Simulation summary

Compound & Symmetry & Theory & Result \\
\hline
KTl3CrF5 & R-3m, No. 166 & r2SCAN+U & volume of the conventional unit cell (hexagonal axes, 30 atoms) 610.5 Å³; volume per atom 20.35 Å³ \\
RbAl3Ge3 & Pm-3n, No. 223 & r2SCAN+rVV10 & unit cell volume (Z = 2) 357.6 Å³; volume per atom 25.54 Å³ \\
wurtzite ZnS & - & PBE & volume of the unit cell 80.55 Å³; number of formula units Z 2 \\
IrCuAl5 & Cm & r2SCAN & volume of the conventional unit cell 209.5 Å³; number of formula units Z 2; volume per atom 14.97 Å³ \\